TiVMo6 (P4/mmm)
functional: DFT (r2SCAN)
3d orbital population per Ti atom (occupied states): 2.8
occupied Ti 3d band center relative to the Fermi level: -1.67 eV
3d orbital population per V atom (occupied states): 3.8
occupied V 3d band center relative to the Fermi level: -1.66 eV
4d orbital population per Mo atom (occupied states): 5.2
occupied Mo 4d band center relative to the Fermi level: -2.42 eV